First-principles data

Ca₂ZrO₃ (P1, No. 1) by r²SCAN => conventional cell volume 777.6 Å³, number of atoms in the cell 54
Al3TiO6 (P1) by r²SCAN+U => unit cell volume (10 atoms) 90.90 Å³
TaV₃ (Fm-3m, No. 225) by r²SCAN => unit cell volume 237.9 Å³, number of formula units Z 4, volume per atom 14.87 Å³
BaAg₃Sn₂ (C2/m, No. 12) by r²SCAN => unit cell volume (24 atoms) 622.3 Å³, volume per atom 25.93 Å³
Mg2Cd2SeTe3 (Fmm2) by PBEsol => volume of the unit cell 1024 Å³, number of atoms in the cell 32
BaSr₂Ti₃O₉ (P3m1, No. 156) by rigid-ion Morse (force field) (remark: doubtful) => unit cell volume (Z = 1) 184.9 Å³, volume per atom 12.33 Å³
IrV3O9 (C2/c) by r²SCAN => cell volume 799.2 Å³, number of formula units Z 4, volume per atom 15.37 Å³
Ag₂SiAs₂ (I-42d, No. 122) by r²SCAN => unit cell volume 412.0 Å³, number of formula units Z 4, volume per atom 20.60 Å³
Ti₃C₂N (P-3m1, No. 164) by r²SCAN => unit cell volume (Z = 1) 59.76 Å³
LiYZn₂ (Fm-3m, No. 225) by PBEsol => unit-cell volume (16 atoms) 293.0 Å³
Hf₂TaCN (R3m, No. 160) by PBEsol => cell volume V (hexagonal axes) 200.5 Å³, number of formula units Z 3
Ca₂FeSbO₆ (P2₁/m, No. 11) by MACE-MPA-0 (machine-learned potential) (remark: not the ground state) => cell volume (20 atoms) 242.5 Å³